First-principles data

| compound | symmetry | case | theory | Seebeck coefficient calculated with AMSET at 900 K and an electron concentration of 10¹⁹ cm⁻³ [μV K⁻¹] | peak n-type thermoelectric power factor S²σ at 900 K from AMSET [μW/(cm K²)] | maximum n-type power factor along the best axis at 900 K (AMSET) [μW/(cm K²)] | AMSET n-type PF_best/PF_worst at 900 K and the optimal doping for the best axis | zT_max (n-type, 900 K, assumed κ_lat) |
|---|---|---|---|---|---|---|---|---|
| NaCu₃O₂ | Ibam, No. 72 | temperature: 900, bands: hse06, carriers: electrons, doping: 19 | AMSET without the carriers' screening of phonons (r2SCAN's bands fitted to HSE06's, with spin-orbit coupling) | -497 | 10.1 | 12.8 | 1.9 | 0.55 |